{"formula": "InI", "sg": "No. 63", "xc": "rev-vdW-DF2", "conventional cell volume [Å³]": 296.2, "number of atoms in the cell": 8}
{"formula": "Na2FeSe2", "sg": "No. 72", "xc": "r²SCAN", "conventional cell volume [Å³]": 460.2, "number of atoms in the cell": 20}